Calculated properties

[DFT-r2SCAN] Al2GeSe4 (Cccm): ΔE(VB1–VB2) = 0.00 eV
[DFT-r2SCAN] IrAg₂NaCl₆ (R-3): ΔE(VB1–VB2) = 0.03 eV